| Crystal | Space group | System | Theory | Result |
|---|---|---|---|---|
| Sr6TeSe2S3 | C2/m, #12 | CB electrons | HSE06+SOC | highest power factor normalised by the relaxation time at 300 K 10 ×10¹⁰ W/(m K² s); highest power factor normalised by the relaxation time at 600 K 28 ×10¹⁰ W/(m K² s); highest power factor normalised by the relaxation time at 900 K 48 ×10¹⁰ W/(m K² s) |
| CaRh2Ga3 intermetallic | P6/mmm, #191 | - | r²SCAN | reflectance (λ = 450 nm) 43 %; reflectance (λ = 550 nm) 54 %; reflectance (λ = 633 nm) 62 %; reflectance (λ = 650 nm) 63 % |